DFT results

Q: What does DFT-r2SCAN give for Sc2CoAl4Ge2 (No. 139)?
A: The elastic constant C11 is 216 GPa, the elastic constant C12 is 47.6 GPa, the elastic constant C13 is 49.0 GPa, the elastic constant C33 is 225 GPa, the elastic constant C44 is 58.3 GPa and the elastic constant C66 is 68.2 GPa.

Q: What does r2SCAN+rVV10 give for HgAtF (P-1)?
A: The effective mass of holes in the b direction is 0.36 m_0, the effective mass of holes at an angle of 23° to [10−1] is 8.5 m_0 and the effective mass of holes at an angle of 18° to [101] is 16 m_0.

Q: What does DFT-r2SCAN give for HfTa2N (No. 129)?
A: The n(Hf 5d) per atom summed over filled states is 2.6, the centre of gravity of the occupied Hf 5d states with respect to the Fermi energy is -3.71 eV, the n(Ta 5d) per atom summed over filled states is 3.9, the centre of gravity of the occupied Ta 5d states with respect to the Fermi energy is -1.98 eV, the n(N 2p) per atom summed over filled states is 4.1 and the centre of gravity of the occupied N 2p states with respect to the Fermi energy is -5.77 eV.

Task: estimate the r2SCAN with HSE06 band edges result for a native S interstitial in olivine-type Mg2SiS4.
Answer: (2+/1+) charge transition level above the VBM 0.57 eV, (2+/1+) charge transition level below the CBM 3.45 eV, (1+/0) charge transition level above the VBM 0.72 eV, (1+/0) charge transition level below the CBM 3.30 eV, (0/2-) charge transition level above the VBM 3.15 eV and (0/2-) charge transition level below the CBM 0.87 eV

Q: What does DFT-r2SCAN give for Fe2VGa (No. 123)?
A: The n(Fe 3d) per atom summed over filled states is 6.9, the centre of gravity of the occupied Fe 3d states with respect to the Fermi energy is -2.17 eV, the n(V 3d) per atom summed over filled states is 3.9, the centre of gravity of the occupied V 3d states with respect to the Fermi energy is -2.23 eV, the n(Ga 4s) per atom summed over filled states is 1.1 and the centre of gravity of the occupied Ga 4s states with respect to the Fermi energy is -7.56 eV.

Q: What does DFT-HSE06 give for C13H18O2 (No. 2)?
A: The computed bandgap energy is 5.78 eV.

Task: estimate the DFT-r2SCAN result for HfCoZn (No. 63) (+0.75% axial strain in the [100] direction) (remark: without LO-TO splitting).
Answer: maximum zone-center phonon frequency (no LO-TO splitting) 262 1/cm

Q: What does DFT-r2SCAN give for BaPd2Ga2 (No. 14)?
A: The n(Ga 4p) per atom summed over filled states is 2.3 and the centre of gravity of the occupied Ga 4p states with respect to the Fermi energy is -2.53 eV.

Task: estimate the r2SCAN+rVV10 result for NpH3CPO5 (No. 2).
Answer: elastic constant C45 -2.7 GPa, elastic constant C46 1.7 GPa and elastic constant C56 0.2 GPa

Q: What does DFT-r2SCAN give for Sc3CrN (No. 221) (remark: not the ground state)?
A: The formation enthalpy is -0.80 eV per atom.

Q: What does DFT-HSE06 give for a (1 1 0) slab of EuHg (No. 221) (13.4-Å-thick slab)?
A: The net magnetic moment μ is 3.63 μB/atom.

Task: estimate the DFT-r2SCAN result for a (0 0 1) slab of Li2U3O7(PO4)2 (No. 141) (top layer UO2, then 2 O, from the bulk band edges).
Answer: surface ionization energy 6.97 eV

Task: estimate the DFT-r2SCAN result for TiRh4Zn2Ge (No. 123) (remark: metallic, and in good metals electrons carry most of the heat).
Answer: electronic thermal conductivity LσT at 300 K (Wiedemann–Franz) 60 W/(m·K), bulk/shear modulus ratio 2.77, longitudinal sound velocity 5.59 km s⁻¹, transverse sound velocity 2.76 km s⁻¹, mean sound velocity vm 3.10 km s⁻¹, θD 387 K and amorphous limit of the lattice thermal conductivity 1.1 W/(m·K)

Q: What does DFT-r2SCAN give for ScTi5Ga3 (P63/mcm)?
A: The average volume per atom is 16.8 A^3/atom.

Task: estimate the r2SCAN+rVV10 result for BaAu2BiAs (P21/m).
Answer: volume-normalized absorption cross section of a small nanosphere in water (400–700 nm) 15 μm²/μm³ and volume-normalized absorption cross section of a small nanosphere in water (700–1350 nm) 6.4 μm²/μm³

Q: What does DFT-r2SCAN give for LaAuGe (No. 187)?
A: The computed bandgap energy is 0.00 eV.